monoclinic Ca₃RuC₄ (No. 12) was studied in DFT (r2SCAN), where its interband onset equals 0.64 eV, its sunlight absorbed by an opaque piece equals 58 %, its width of hyperbolic range equals 0.00 eV and its mean interband ε2 from 800 to 2500 nm equals 11. Within DFT (r2SCAN), tetragonal Tl₂Ra₃O₅Cl₂ (No. 139) is found to have an interband onset of 1.18 eV, a sunlight absorbed by an opaque piece of 85 %, a daylight through a 10 nm film of 86 %, a width of hyperbolic range of 0.29 eV and a mean interband ε2 from 800 to 2500 nm of 0.63. cubic ZrCoIrSn (No. 216) was studied in DFT (r2SCAN), where its interband onset equals 1.18 eV, its sunlight absorbed by an opaque piece equals 50 %, its daylight through a 10 nm film equals 18 % and its mean interband ε2 from 800 to 2500 nm equals 2.0. rhombohedral CaSn₂Sb₂ (No. 166) was studied in r2SCAN+rVV10, where its interband onset equals 0.33 eV, its sunlight absorbed by an opaque piece equals 47 %, its daylight through a 10 nm film equals 13 %, its width of hyperbolic range equals 0.00 eV and its mean interband ε2 from 800 to 2500 nm equals 13. Li2ZrGeTe4 (P2/m) was studied in r2SCAN+rVV10, where its interband onset equals 0.70 eV, its sunlight absorbed by an opaque piece equals 59 %, its daylight through a 10 nm film equals 44 %, its width of hyperbolic range equals 0.00 eV and its mean interband ε2 from 800 to 2500 nm equals 6.3. rhombohedral germanium monoarsenide (No. 166) was studied in r2SCAN+rVV10, where its interband onset equals 1.60 eV, its sunlight absorbed by an opaque piece equals 62 %, its daylight through a 10 nm film equals 39 %, its width of hyperbolic range equals 0.00 eV and its mean interband ε2 from 800 to 2500 nm equals 0.27. Within r2SCAN+rVV10, monoclinic Sr₃Mg₂As₄ (No. 12) is found to have an interband onset of 1.43 eV, a sunlight absorbed by an opaque piece of 72 %, a daylight through a 10 nm film of 61 %, a width of hyperbolic range of 0.00 eV and a mean interband ε2 from 800 to 2500 nm of 0.73.